First-principles data

Sr3Ru2SnO9 (space group P4/mmm) by DFT (PBE) -> unit cell volume (Z = 1) 195.0 Å³, volume per atom 13.00 Å³
Zn2Se4O9 (space group P-1, No. 2) by r²SCAN+rVV10 -> unit cell volume 417.9 Å³, number of atoms in the cell 30
cubic perovskite potassium cadmium fluoride by BLYP -> unit cell volume 91.51 Å³, number of formula units Z 1
Ga3AsP2 (space group Imm2, No. 44) by DFT (PBEsol) -> unit cell volume (12 atoms) 251.2 Å³
iron carbodiimide (space group R-3m, No. 166) by PET-OMat-S (machine-learned potential) -> unit cell volume (hexagonal axes) 128.0 Å³, number of atoms in the cell 12
boron trichloride (space group P63/m, No. 176) by r²SCAN+D3(BJ)-ATM -> unit cell volume 206.7 Å³, number of formula units Z 2
Au2AgAl (space group P4/mmm, No. 123) by SevenNet-l3i5 (machine-learned potential) (remark: doubtful: it relaxed to a cell whose proportions differ from the given one's by over 8%) -> unit cell volume (4 atoms) 68.74 Å³
TlBS2 (space group R-3m, No. 166) by DFT (r2SCAN) -> unit cell volume (hexagonal axes) 1540 Å³, number of formula units Z 18
rhombohedral germanium selenide (space group R3m, No. 160) by rev-vdW-DF2 -> unit cell volume (hexagonal axes, 6 atoms) 138.0 Å³
Al2VO5 (space group Cmcm, No. 63) by DFT (PBEsol) -> unit cell volume 318.8 Å³, number of atoms in the cell 32
WMoN2 (space group Pnnm) by DFT (PBE) (remark: doubtful: the cells may differ in a second way, such as a distortion that only some of them made, so their differences needn't come from the stated change) -> unit cell volume (8 atoms) 81.03 Å³
BaGa2H2 (space group P-3m1, No. 164) by MACE-MPA-0 (machine-learned potential) -> unit cell volume 89.10 Å³, number of formula units Z 1